DFT results

r2SCAN gives trigonal F9HgLi2Rb3 (#164) a basal-plane hole effective mass of 4.1 m₀.
r2SCAN gives tetragonal Cu2DyLuO2Se2 (#99) a basal-plane hole effective mass of 0.60 m₀ and a m*_h,∥c of 3.1 m₀.